When HoFe₄Al₈ (I4/mmm) is calculated with r2SCAN (remark: metallic, and in good metals electrons carry most of the heat), the B/G is 1.34, the speed of sound (longitudinal) is 6.73 km s⁻¹, the vt is 4.11 km s⁻¹, the average acoustic velocity is 4.54 km s⁻¹, the θ_Debye is 554 K and the minimum lattice contribution to the thermal conductivity is 1.4 W m⁻¹ K⁻¹. We ran r2SCAN+rVV10 on C11H12N2O2 (P-1) and found that its cell volume per atom is 9.0 Å³ per atom.